Simulation summary

| formula | symmetry | system | theory | γel [mJ/(mol K²)] |
|---|---|---|---|---|
| orthorhombic Co1 Ni1 Ru1 V1 | #47 | - | PBEsol+DMFT | 19.788 |
| Sn1 Ti2 | - | slab model of the (10-10) surface, approximately 8 Å thick, with Pb on the outermost Sn sites | PBEsol+DMFT | 8.400 |
| tetragonal Nb2 Pd1 | #140 | - | PBEsol+DMFT | 10.371 |
| ScTiInAl | I4/mmm | - | PBEsol+DMFT | 23.736 |
| monoclinic Pd5 V2 | #15 | - | PBEsol+DMFT | 39.312 |
| NiFe2Se4 | C2/m | (001) surface, 10.4 Å film | PBEsol+DMFT | 45.955 |
| tetragonal Ag3 Mg2 Nb1 | #123 | - | PBEsol+DMFT | 7.572 |
| tetragonal Ge1 Mn2 V1 | #123 | -1.2% (100) biaxial strain | PBEsol+DMFT | 16.696 |